Simulation summary

zinc germanate (Imma) by DFT (r2SCAN) -> unit cell volume (56 atoms) 589.3 Å³
Co7Ag (P-6m2) by EAM (force field) -> unit cell volume 95.87 Å³, number of atoms in the cell 8
CaAl4O7 (C2/c) by AM05 -> unit cell volume (Z = 4) 601.0 Å³
CaNi2P2 (I4/mmm) by PET-MAD-S 1.6 (machine-learned potential) -> unit cell volume (Z = 2) 140.7 Å³
Tl4TiO4 (P4/mbm) by DFT (r2SCAN) -> unit cell volume 432.0 Å³, number of atoms in the cell 18
Mg2Y6C (C2/m) by DFT (PBEsol) -> unit cell volume (Z = 2) 478.0 Å³, volume per atom 26.56 Å³
ZnCd2Hg3Te6 (P1) by DFT (PBEsol) -> unit cell volume 396.8 Å³, number of formula units Z 1
Se2S (C2) by PBE+D3(BJ) -> unit cell volume (6 atoms) 143.3 Å³
Ba2TiSnO6 (Fm-3m) by CAM-B3LYP -> unit cell volume 534.7 Å³, number of atoms in the cell 40, volume per atom 13.37 Å³
ilmenite cadmium metastannate (R-3) by vdW-DF3-opt2 -> unit cell volume (hexagonal axes) 396.0 Å³, number of formula units Z 6
LuGeNO2 (Imma) by hybrid DFT (HSE06) -> unit cell volume 209.6 Å³, number of formula units Z 4, volume per atom 10.48 Å³
SnGaBO4 (Pnma) by MACE-MPA-0 (machine-learned potential) -> unit cell volume 354.7 Å³, number of formula units Z 4
RaZrO3 (Pm-3m) by r2SCAN+rVV10 -> unit cell volume 75.80 Å³, number of atoms in the cell 5, volume per atom 15.16 Å³
Ca2ReGeC (Pnma) by DFT (PBE) -> unit cell volume 465.8 Å³, number of atoms in the cell 20, volume per atom 23.29 Å³
As3GaN4 (P3m1) by DFT (PBEsol) -> unit cell volume (8 atoms) 129.1 Å³
La2AuCuAl6 (P4mm) by vdW-DF-cx -> unit cell volume 201.5 Å³, number of atoms in the cell 10
Ca4Cu4Si3 (Cmcm) by DFT (r2SCAN) -> unit cell volume (44 atoms) 865.0 Å³, volume per atom 19.66 Å³
Zr2Ta4Ni6Al (R-3m) by DFT (r2SCAN) -> unit cell volume (hexagonal axes) 561.2 Å³, number of atoms in the cell 39
TiTaWRh (F-43m) by DFT (r2SCAN) -> unit cell volume 251.8 Å³, number of atoms in the cell 16
monoclinic AgCNS by DFT (PBEsol) -> unit cell volume 552.0 Å³, number of formula units Z 8
RuCoNiSi6 (I4mm) by DFT (PBEsol) -> unit cell volume (18 atoms) 240.5 Å³
BaCu2Sn2 (I4/mmm) by DFT (r2SCAN) -> unit cell volume 239.2 Å³, number of atoms in the cell 10
ordered K1.5Na0.5S (P-4m2) by hybrid DFT (HSE06) -> unit cell volume (6 atoms) 189.3 Å³
AlB2-type TiB2 (P6/mmm) by PET-OMAD-S (machine-learned potential) -> unit cell volume (3 atoms) 25.12 Å³